Simulation summary

## Ni8As2P [C2/m]
MACE-MPA-0 (machine-learned potential) results
bulk modulus: 180 GPa

## rhombohedral CsRb2Cu3As2 [R-3m]
r2SCAN+rVV10 results
bulk modulus: 27 GPa